Computed values

1. Cs2Au2Hg (space group Cm): optB86b-vdW calculated band gap Eg 0.21 eV
2. BaNbO3F (space group Cmc21): HSE06 calculated band gap Eg 4.80 eV
3. orthorhombic Cs₂Zn₃Te₄ (space group Ibam): PBE calculated band gap Eg 1.81 eV
4. rhombohedral PbNb₂O₆ (space group R3m): HSE06 calculated band gap Eg 4.13 eV